Computed values

[r²SCAN+U] LiCuCoF6 (lithium copper cobalt fluoride) [P42nm]: net spin moment = 0.0 μB per atom
[r²SCAN] Tl2MgPdF6 (thallium magnesium palladium fluoride) [I4/mmm]: net spin moment = 0.0 μB per atom
[r²SCAN] ThFe2Si2 [I4/mmm]: net spin moment = 0.0 μB per atom
[r²SCAN] sodium tetrafluorobromate (NaBrF4) [I4/mcm]: net spin moment = 0.0 μB per atom
[HSE] Ba2ZnAs2 (barium zinc arsenide) [Ibam]: net spin moment = 0.0 μB per atom
[r²SCAN] Cs2SbBr6 [Fm-3m]: net spin moment = 0.0 μB per atom
[r²SCAN+rVV10] GaHfSe3 (gallium hafnium selenide) [P3m1]: net spin moment = 0.0 μB per atom
[r²SCAN] NiTeSe [P21/c]: net spin moment = 0.0 μB per atom